Simulation summary

Calculations on Cd2PdNpO6 (space group C2/m, #12) with r²SCAN yield a sizes of spin moments (with spin-orbit coupling, Np) of 0.87 μB and a net spin moment (with spin-orbit coupling) of 0.94 μB per formula unit.
With r²SCAN + spin-orbit coupling, we obtain for BaCuAs (space group P2_13, #198) a valence spin splitting of 0.00 meV and a conduction spin splitting of 17 meV.
With r²SCAN, we obtain for MgCd2STe2 (11-20) (space group P3m1, #156) (film thickness 8.8 Å) a theoretical smallest direct gap of 2.129 eV.
Calculations on BaAg2AsTe4 (space group I222, #23) with r²SCAN+rVV10 yield an interband ε2 (3 eV) of 11 and an interband ε2 (5 eV) of 8.1.
Calculations on the junction between β-AlGaO3 and β-Ga2O3 (substrate: β-Al0.5Ga1.5O3(−201)) with a dielectric-dependent hybrid + spin-orbit coupling (remark: this method failed a lab check: barrier for holes) yield a hole barrier from the first layer into the second of -0.196 eV.
With r²SCAN, we obtain for Y3NiRh (space group P2_1/m, #11) an absorption of a small sphere in water (400 to 700 nm) of 17 μm²/μm³ and an absorption of a small sphere in water (700 to 1350 nm) of 5.6 μm²/μm³.
With r²SCAN+rVV10 shifted to the HSE06 gap, we obtain for AgIrCl6 (space group C2, #5) a theoretical onset above band gap of 0.02 eV, an onset of direct absorption at 10 per μm of 0.95 eV, a direct absorption at 589 nm of 21 per μm and an efficiency of an ideal solar cell 0.5 μm thick by direct absorption of 29.8 %.
With r²SCAN+rVV10 with HSE06 band edges, we obtain for the CaGeN2(001) (I-42d)/InGa3N4(010) (Cm) [wurtzite (11-20)] interface a valence offset (film less substrate) of -1.06 eV and a conduction offset (film less substrate) of 0.76 eV.
With r²SCAN+D3(BJ), we obtain for BaAgCuSb2 (100) (space group P4/nmm, #129) (film thickness 7.1 Å) a surface energy of 0.82 J/m².
Calculations on Ga3O3(PO4) (space group R3m) with r²SCANh yield a formation energy of -2.24 eV per atom.
With r²SCAN+SOC, we obtain for La5Ga4Al (101) (space group P4/mmm, #123) (film thickness 14.6 Å) a theoretical band gap of 0.00 eV.
Calculations on Ca2ZnAsP (space group P2_1/m, #11) with r²SCAN yield an energy above hull of 56 meV/atom, a cohesive energy of 3.48 eV/atom and a density of 3.62 g/cm³.